DFT results

According to r2SCAN meta-GGA, Y5AgAl4 (space group P4/mmm) has a principal component of the electric field gradient at the silver site of -1.45 ×10²¹ V/m² and an asymmetry parameter of the electric field gradient at Ag of 0.00.

According to r2SCAN meta-GGA, YbPd (space group Pnma) has a plasma frequency of 1.65 eV, a root-mean-square Fermi velocity of 0.94 ×10⁵ m/s, a ρ0 × λ of 26.4 ×10⁻¹⁶ Ω m², a lowest plasma frequency ωp of 1.49 eV, a ħω_p (max) of 1.78 eV and a product of bulk resistivity and mean free path (ρ0λ) along the optimal axis of 23.9 ×10⁻¹⁶ Ω m².

According to r²SCAN with spin–orbit coupling, Cu2HgSnSe2S2 (space group Fmm2) (remark: The undoped crystal's own electrons and holes change the coefficient by 10 μV/K or more up to 10¹⁹ per cm³ at 300 K, up to 10²⁰ at 600 K and up to 10²⁰ at 900 K, and the second set's often at heavier doping and lower temperature too. Those values, of which some even have their sign reversed, hang on the gap, and on giving electrons and holes the same relaxation time. r2SCAN usually makes a gap too narrow. HSE06 gives these bands a gap of 0.54 eV) has an intrinsic Seebeck coefficient at 300 K of -97 μV/K, an intrinsic Seebeck coefficient at 600 K of -63 μV/K and an intrinsic Seebeck coefficient at 900 K of -64 μV/K.

At the r²SCAN+rVV10 level, CeBr3Cl (space group Imma) shows an electron effective mass along a of 4.3 m_e.

At the r2SCAN meta-GGA level, Cu as a dilute alloying solute in CsCl-type ScAu (remark: it replaces Au) shows a solution enthalpy at the solid solubility limit of -0.01 eV and a volume difference relative to the pure host of -3.8 Å³ per solute atom.

According to r2SCAN meta-GGA, cadmium oxide (space group Fm-3m) has a specific heat capacity at 300 K of 0.353 J/g·K.

According to r2SCAN meta-GGA, Sr2Pd4GeSb3 (space group P-4m2) has an absolute value of the nuclear quadrupole coupling constant of germanium of 49.0 MHz and a highest ν_NQR(Ge) of 8.17 MHz.

At the r²SCAN+rVV10 level, AgSeO3 (space group C2/m) shows an energy above the hull (EAH) of 56 meV/atom, an atomization energy per atom of 3.45 eV/atom and a density of 5.02 g/cm3.

At the HSE06 hybrid DFT level, Zr on La's site in amorphous LaAlO3 (mean over sites) (remark: this method missed its lab check; a learned potential made the glass) shows an Et − EV, vertical transition 0 → +1 of 2.91 eV, a vertical transition level (0 → +1), depth below the conduction band minimum of 2.37 eV, an Et − EV, vertical transition -1 → 0 of 3.31 eV and a vertical transition level (-1 → 0), depth below the conduction band minimum of 1.97 eV.

According to r²SCAN+rVV10, a two-dimensional crystal of Sn2InSbTe5 (space group P21) (2-layer-thick film) has a cleaving energy of 0.60 J/m^2.

At the r²SCAN+D4 level, Tl2Hg3Se4 (space group C2/c) shows a formation energy of -0.34 eV/atom.

According to r²SCAN+U shifted to the HSE06 gap, LiNi2O4 (space group Imma) has a refractive index n (λ → ∞) of 2.57, an electronic part of the relative permittivity (εel) of 6.58, a refractive index at 589 nm of 2.86, a birefringence Δn at long wavelengths of 0.175, an optical anisotropy Δn (589 nm) of 0.112 and a direct absorption onset at α = 1 μm⁻¹ of 2.43 eV.

According to r²SCAN+rVV10 with HSE06 band edges, monoclinic Ta2O5(110)/tetragonal Ba4Sb2O(001) has a valence band offset Ev(Ta2O5) − Ev(Ba4Sb2O) of -4.13 eV and a conduction band offset Ec(Ta2O5) − Ec(Ba4Sb2O) of -0.402 eV.

According to r2SCAN meta-GGA, Zn2GaO2N (space group Cmc21) has a principal component of the electric field gradient at the nitrogen site of 0.94 ×10²¹ V/m², an asymmetry parameter of the electric field gradient at N of 1, an absolute value of the nuclear quadrupole coupling constant of nitrogen of 0.466 MHz and a highest ν_NQR(N) of 0.466 MHz.

According to r2SCAN meta-GGA, LaNi3In2 (space group P-62m) (remark: the magnetic order is undecided) has a net magnetization of 0.08 Bohr magnetons per atom.

At the r²SCANh level, In2SiTe (space group I-42d) shows a net magnetization of 0.00 Bohr magnetons per atom.

At the r2SCAN meta-GGA level, Sr2Ag(101) (space group I4/mcm) (15.8 Å thick film) shows a work function φ of 2.54 eV.

According to Boltzmann equation in r²SCAN+rVV10, ZnBe2Se3 (space group I-4m2) (temperature: 300, grain: 20) has an orientation-averaged phonon thermal conductivity at 300 K from r²SCAN Boltzmann transport calculations of 23.08 W/m-K, a κ_lat along the lowest-conductivity axis (T = 300 K, BTE, r²SCAN) of 14.97 W/m-K, a κph anisotropy ratio (max/min, 300 K, r2SCAN-BTE) of 1.81, a mean relative phonon linewidth at 300 K (BTE, r2SCAN) of 0.54 %, a fraction of the phonon thermal conductivity carried by interband tunneling at 300 K (r2SCAN BTE) of 0.27 % and an average lattice thermal conductivity at 300 K for a grain size of 20 nm (r2SCAN+rVV10) of 5 W/m-K.

At the r2SCAN meta-GGA level, Eu2(CN2)Cl2 (space group C2/m) shows a magnetic polarization J of 1.14 T.

According to r²SCAN+rVV10, P63/mmc Hf(0001) on Fm-3m Li2Te(111) has a minimum atom–atom distance between film and substrate of 2.71 Å and a potential step due to the interface dipole of 2.50 eV.

At the r²SCAN with spin–orbit coupling level, BiCu2InSe4 (space group I-42m) shows a valence-band spin-splitting energy of 37 meV, a conduction-band spin splitting of 220 meV and a spin-splitting coefficient α for conduction electrons of 1.4 eV Å.

According to r2SCAN meta-GGA, ScSnF5 (space group Immm) has a dE_g/dP of -92.3 meV/GPa, a calculated band-gap deformation potential dE_g/d ln V of 6.08 eV, a calculated hydrostatic deformation potential of the lowest direct gap (dE/d ln V) of 3.28 eV and an inverse volume compressibility of 65.9 GPa.

According to r2SCAN meta-GGA, Sr2MgIn4Ga3 (space group P-4m2) has a real part ε1 of the complex permittivity for 633 nm light of -3.1 and an ε2 at 633 nm of 30.

At the HSE06 hybrid DFT level, LiHgVO4 (space group P-421m) shows a calculated Eg (direct) of 4.02 eV, a calculated band gap in the presence of spin-orbit coupling of 3.86 eV and a calculated SOC-corrected minimum direct gap of 3.96 eV.